DFT results

Y3N2S (space group P-3m1) / r²SCAN (remark: metallic, and in good metals electrons carry most of the heat) / bulk-to-shear modulus ratio 1.42 / longitudinal wave velocity 7.00 km/s / transverse sound velocity 4.21 km/s / mean sound speed 4.66 km/s / θ_D 543 K / minimum lattice thermal conductivity 1.3 W/mK
Ce3CdAlS7 (space group P63) / r²SCAN / bulk-to-shear modulus ratio 1.75 / longitudinal wave velocity 4.19 km/s / transverse sound velocity 2.39 km/s / mean sound speed 2.66 km/s / θ_D 278 K / minimum lattice thermal conductivity 0.62 W/mK
Sr2NiAuIn4 (space group Amm2) / r²SCAN (remark: metallic, and in good metals electrons carry most of the heat) / bulk-to-shear modulus ratio 1.87 / longitudinal wave velocity 3.40 km/s / transverse sound velocity 1.90 km/s / mean sound speed 2.11 km/s / θ_D 216 K / minimum lattice thermal conductivity 0.47 W/mK
NaBiWO4(SeO4) (space group I-4) / r²SCAN / bulk-to-shear modulus ratio 2.47 / longitudinal wave velocity 4.35 km/s / transverse sound velocity 2.23 km/s / mean sound speed 2.50 km/s / θ_D 316 K / minimum lattice thermal conductivity 0.89 W/mK
NbRh8 (space group I4/mmm) / r²SCAN (remark: metallic, and in good metals electrons carry most of the heat) / bulk-to-shear modulus ratio 1.82 / longitudinal wave velocity 6.28 km/s / transverse sound velocity 3.53 km/s / mean sound speed 3.93 km/s / θ_D 485 K / minimum lattice thermal conductivity 1.3 W/mK
DyIrIn (space group P-62m) / r²SCAN (remark: metallic, and in good metals electrons carry most of the heat) / bulk-to-shear modulus ratio 3.21 / longitudinal wave velocity 3.74 km/s / transverse sound velocity 1.75 km/s / mean sound speed 1.97 km/s / θ_D 213 K / minimum lattice thermal conductivity 0.53 W/mK
Sr3Al2TiO9 (space group P-3m1) / r²SCAN (remark: metallic, and in good metals electrons carry most of the heat) / bulk-to-shear modulus ratio 1.86 / longitudinal wave velocity 7.71 km/s / transverse sound velocity 4.31 km/s / mean sound speed 4.80 km/s / θ_D 637 K / minimum lattice thermal conductivity 1.8 W/mK
CaPd2In (space group Fm-3m) / r²SCAN (remark: metallic, and in good metals electrons carry most of the heat) / bulk-to-shear modulus ratio 3.73 / longitudinal wave velocity 3.95 km/s / transverse sound velocity 1.76 km/s / mean sound speed 1.98 km/s / θ_D 221 K / minimum lattice thermal conductivity 0.58 W/mK
C10H18MnN2O8 (space group P21/c) / r2SCAN+rVV10 / bulk-to-shear modulus ratio 2.10 / longitudinal wave velocity 4.36 km/s / transverse sound velocity 2.35 km/s / mean sound speed 2.63 km/s / θ_D 372 K / minimum lattice thermal conductivity 1.1 W/mK
α-CsHF2 (space group I4/mcm) / r²SCAN / bulk-to-shear modulus ratio 3.04 / longitudinal wave velocity 2.91 km/s / transverse sound velocity 1.39 km/s / mean sound speed 1.57 km/s / θ_D 177 K / minimum lattice thermal conductivity 0.46 W/mK
Ti5ZnGa4 (space group P4/mmm) / r²SCAN (remark: metallic, and in good metals electrons carry most of the heat) / bulk-to-shear modulus ratio 1.63 / longitudinal wave velocity 6.01 km/s / transverse sound velocity 3.49 km/s / mean sound speed 3.87 km/s / θ_D 463 K / minimum lattice thermal conductivity 1.2 W/mK
CaMg4Ir (space group Pmma) / r²SCAN (remark: metallic, and in good metals electrons carry most of the heat) / bulk-to-shear modulus ratio 1.78 / longitudinal wave velocity 4.46 km/s / transverse sound velocity 2.53 km/s / mean sound speed 2.81 km/s / θ_D 294 K / minimum lattice thermal conductivity 0.65 W/mK
Ba2Ca2BiSbSe (space group I4mm) / r2SCAN+rVV10 / bulk-to-shear modulus ratio 1.58 / longitudinal wave velocity 3.66 km/s / transverse sound velocity 2.14 km/s / mean sound speed 2.38 km/s / θ_D 212 K / minimum lattice thermal conductivity 0.40 W/mK
Fe2V2O7 (space group C2/m) / r2SCAN+U / bulk-to-shear modulus ratio 3.47 / longitudinal wave velocity 6.38 km/s / transverse sound velocity 2.91 km/s / mean sound speed 3.28 km/s / θ_D 423 K / minimum lattice thermal conductivity 1.3 W/mK
SiBPN4 (space group R3) / r²SCAN / bulk-to-shear modulus ratio 2.35 / longitudinal wave velocity 11.7 km/s / transverse sound velocity 6.09 km/s / mean sound speed 6.82 km/s / θ_D 893 K / minimum lattice thermal conductivity 2.6 W/mK
NaCaYH6 (space group P-6) / r²SCAN / bulk-to-shear modulus ratio 1.30 / longitudinal wave velocity 6.21 km/s / transverse sound velocity 3.83 km/s / mean sound speed 4.22 km/s / θ_D 560 K / minimum lattice thermal conductivity 1.5 W/mK